DFT results

Compound  Space group  Method  Remark  Result
Bi₂HgSe₄  Cmc2₁, orthorhombic  r2SCAN+rVV10  -  conventional cell volume 797.4 Å³; number of atoms in the cell 28; volume per atom 28.48 Å³
AlB2-type calcium disilicide  P6/mmm, hexagonal  PET-OMat-S (machine-learned potential)  -  volume of the conventional unit cell 62.34 Å³; number of atoms in the cell 3; volume per atom 20.78 Å³
HgSnNAs  R3m, rhombohedral  DFT-PBEsol  -  cell volume V (hexagonal axes) 255.6 Å³; number of atoms in the cell 12
HfSnS₄  P2₁/c, monoclinic  DFT-PBE  -  unit cell volume (Z = 2) 275.3 Å³
SrPbSi₂O₆  P4/mmm, tetragonal  DFT-PBEsol  -  cell volume (10 atoms) 100.4 Å³
HfZr7  Immm  DFT-r2SCAN  -  volume of the unit cell 369.8 Å³; number of atoms in the cell 16
Ba₂Cu₂O₅  Pna2₁, orthorhombic  r2SCAN+U  -  cell volume (Z = 4) 606.6 Å³; volume per atom 16.85 Å³
CuVO₃  R3c, rhombohedral  DFT-r2SCAN  -  unit cell volume (hexagonal axes, Z = 6) 297.0 Å³; volume per atom 9.900 Å³
Na₃Ru₂O₆  Cm, monoclinic  DFT-r2SCAN  -  unit cell volume (22 atoms) 275.7 Å³
CsRbGe₂Cl₆  P4/mmm, tetragonal  PET-OMat-S (machine-learned potential)  -  unit cell volume (10 atoms) 301.6 Å³
Au₃Zn  I4/mmm, tetragonal  PET-OMAD-S (machine-learned potential)  -  cell volume V (8 atoms) 129.4 Å³
Ti₃N₂O₃  Cmcm, orthorhombic  DFT-HSE06  -  unit cell volume 362.0 Å³; number of atoms in the cell 32
NaAuGe₂Cl₆  Pa3̄, cubic  DFT-r2SCAN  -  cell volume 1140 Å³; number of atoms in the cell 40; volume per atom 28.50 Å³
frankdicksonite (barium fluoride)  -  DFT-PBEsol  -  unit cell volume (Z = 4) 230.4 Å³; volume per atom 19.20 Å³
TaO (tantalum monoxide)  R3̄m, rhombohedral  vdW-DF3-opt1  -  cell volume (hexagonal axes) 65.50 Å³; number of formula units Z 3
ordered Ta₀.₅Nb₀.₅Se₂  C2/m, monoclinic  r2SCAN+rVV10  -  volume of the conventional unit cell 264.8 Å³; number of atoms in the cell 12
ZnFe₂V₃O₁₁  P1̄, triclinic  r2SCAN+U  -  unit-cell volume 417.5 Å³; number of formula units Z 2; volume per atom 12.28 Å³
wurtzite aluminum nitride  P6₃mc, hexagonal  PBEsol+D3(BJ)  -  volume of the conventional unit cell (4 atoms) 41.42 Å³
C₆H₅FN₂O₂  P2₁/c, monoclinic  r2SCAN+D3(BJ)  -  unit cell volume 599.6 Å³; number of formula units Z 4; volume per atom 9.369 Å³
Nb₅Rh  P2/m, monoclinic  DFT-HSE06  -  unit cell volume (Z = 1) 101.8 Å³
CaFe₂Al₃  P4/mmm, tetragonal  DFT-r2SCAN  -  unit cell volume (Z = 1) 97.57 Å³; volume per atom 16.26 Å³
Zn₂AsP  Pca2₁, orthorhombic  r2SCAN+rVV10  -  unit cell volume 288.6 Å³; number of formula units Z 4; volume per atom 18.04 Å³
Cr₂CO  Cmcm, orthorhombic  DFT-PBEsol  doubtful: the cells may be in different spin or electronic states, so their differences needn't come from the stated change  unit cell volume 138.6 Å³; number of atoms in the cell 16
ScPa₃N₄  P4/nmm, tetragonal  DFT-r2SCAN  -  volume of the conventional unit cell (16 atoms) 229.6 Å³
ThSi2-type uranium disilicide  -  BLYP  -  volume of the unit cell 231.1 Å³; number of atoms in the cell 12
C15 ZrFe₂  Fd3̄m, cubic  DFT-HSE06  -  unit-cell volume (24 atoms) 378.0 Å³; volume per atom 15.75 Å³
RuPdGaAl  F4̄3m, cubic  DFT-HSE06  -  unit cell volume (16 atoms) 217.7 Å³
PdAu₂Sn₄  R3̄m, rhombohedral  PET-OMat-S (machine-learned potential)  -  unit cell volume (hexagonal axes, 21 atoms) 498.5 Å³; volume per atom 23.74 Å³
ZrSSe  P3m1, trigonal  PET-OMAD-S+D3(BJ) (machine-learned potential)  -  unit cell volume (3 atoms) 64.58 Å³; volume per atom 21.53 Å³
Cs₂LiBiBr₆  Fm3̄m, cubic  PBE0  -  cell volume 1418 Å³; number of formula units Z 4
Ba₄Se₃  R3̄m, rhombohedral  optPBE-vdW  -  unit-cell volume (hexagonal axes, Z = 3) 881.7 Å³
CuAu-ordered InGaSb₂  P4̄m2, tetragonal  DFT-r2SCAN  -  volume of the conventional unit cell 127.9 Å³; number of formula units Z 1